Calculated properties

AM05 run on B2 MnRh finished: unit cell volume = 26.54 Å³, number of atoms in the cell = 2
GGA-PBE run on Er2Yb3Mg4 in #107 finished: unit cell volume (Z = 2) = 518.4 Å³, volume per atom = 28.80 Å³
GGA-PBE run on TmTbNiSb2 in #186 finished: unit cell volume (Z = 2) = 239.1 Å³, volume per atom = 23.91 Å³
r²SCAN+rVV10 run on ordered In0.5Al0.5Cl3 in #5 finished: unit cell volume = 387.9 Å³, number of atoms in the cell = 16
r²SCAN+rVV10 run on zinc-blende BeSe in F-43m finished: unit cell volume = 137.4 Å³, number of formula units Z = 4
HSE06 hybrid DFT run on MoN2 in #227 finished: unit cell volume = 597.8 Å³, number of atoms in the cell = 24, volume per atom = 24.91 Å³
r2SCAN meta-GGA run on LuNiGa2 in #63 finished: unit cell volume (16 atoms) = 259.7 Å³
GGA-PBEsol run on TiNbCo4 in #160 finished: unit cell volume (hexagonal axes) = 859.5 Å³, number of formula units Z = 12, volume per atom = 11.94 Å³
r2SCAN meta-GGA run on Sc5Ti3N8 in R-3m finished: unit cell volume (hexagonal axes, Z = 3) = 505.9 Å³, volume per atom = 10.54 Å³
r2SCAN meta-GGA run on KHSeO3 in #2 finished: unit cell volume (Z = 2) = 169.7 Å³
PET-OMAD-S (machine-learned potential) run on In3Ga2As5 in I-4m2 finished: unit cell volume = 519.6 Å³, number of atoms in the cell = 20
r2SCAN meta-GGA run on Ta2MoN3 in P-62m finished: unit cell volume (Z = 1) = 63.36 Å³
r2SCAN meta-GGA run on Sc2RuCo in #123 finished: unit cell volume = 62.74 Å³, number of formula units Z = 1
r2SCAN meta-GGA run on Pd2In in #62 finished: unit cell volume (12 atoms) = 198.5 Å³
r²SCAN+rVV10 run on Pb4Bi2O7 in C2/m finished: unit cell volume = 486.2 Å³, number of atoms in the cell = 26
HSE06 hybrid DFT run on BaBi2O4 in #12 finished: unit cell volume (Z = 4) = 633.6 Å³
r2SCAN meta-GGA run on double perovskite Sr2FeReO6 in #87 finished: unit cell volume (Z = 2) = 244.2 Å³
rigid-ion Morse (force field) run on NiO in #221 (remark: not the ground state) finished: unit cell volume = 17.21 Å³, number of atoms in the cell = 2
PET-MAD-S 1.6 (machine-learned potential) run on RuSi2 in #225 finished: unit cell volume = 178.1 Å³, number of atoms in the cell = 12
r2SCAN meta-GGA run on Ba4Mg3Zn2 in #12 finished: unit cell volume (18 atoms) = 676.4 Å³
r2SCAN meta-GGA run on ThNiSn in #216 finished: unit cell volume = 282.5 Å³, number of atoms in the cell = 12, volume per atom = 23.54 Å³
r2SCAN meta-GGA run on Zr2CuAsP in #156 finished: unit cell volume = 172.8 Å³, number of formula units Z = 2
r2SCAN meta-GGA run on SrY2O4 in #63 finished: unit cell volume (Z = 4) = 416.8 Å³
HSE06 hybrid DFT run on NaLi2V3O6 in Cm finished: unit cell volume (24 atoms) = 206.0 Å³
MACE-MPA-0 (machine-learned potential) run on Ca4TeSF4 in #65 finished: unit cell volume = 369.2 Å³, number of formula units Z = 2, volume per atom = 18.46 Å³
DFT-LDA run on ordered ScSbSe0.5S2.5 in #6 finished: unit cell volume (10 atoms) = 221.6 Å³, volume per atom = 22.16 Å³
PET-MAD-S 1.6 (machine-learned potential) run on InCu3O2 in #3 finished: unit cell volume (Z = 2) = 182.9 Å³, volume per atom = 15.24 Å³
MACE-MPA-0 (machine-learned potential) run on Ti3Te in #221 finished: unit cell volume = 69.76 Å³, number of atoms in the cell = 4
RPBE run on beta-WB in Cmcm finished: unit cell volume = 85.08 Å³, number of formula units Z = 4, volume per atom = 10.64 Å³
HSE06 hybrid DFT run on SrCaAu2Zn2 in #12 finished: unit cell volume = 288.8 Å³, number of formula units Z = 2
GGA-PBEsol run on Mg6SiGe3 in #74 finished: unit cell volume = 782.4 Å³, number of formula units Z = 4
GGA-PBE run on InGaZnO4 in #160 finished: unit cell volume (hexagonal axes, 21 atoms) = 254.2 Å³, volume per atom = 12.10 Å³